When Cs8 F48 Sb1 Ta7 [No. 148] is calculated with r²SCAN, the theoretical density is 4.55 g cm⁻³, the E_compound − E_competing phases is 26 meV per atom and the cohesive energy is 5.07 eV atom⁻¹.